1. dolomite-type MgSnB2O6: DD-RSH-CAM with spin-orbit coupling calculated smallest vertical gap relative to the band gap E_g, both from DD-RSH-CAM 0.08 eV